Calculated properties

When Y3Mg3IrCuGa (No. 174) is calculated with r²SCAN, the mean Bader basin volume (Y) is 17.3 Å³, the mean Bader basin volume (Mg) is 8.4 Å³, the mean Bader basin volume (Ir) is 39.8 Å³, the mean Bader basin volume (Cu) is 39.6 Å³ and the mean Bader basin volume (Ga) is 38.0 Å³.
We ran r²SCAN on Cu5Au6Zn (No. 71) and found that its mean Bader basin volume (Cu) is 11.0 Å³, its mean Bader basin volume (Au) is 18.4 Å³ and its mean Bader basin volume (Zn) is 10.9 Å³.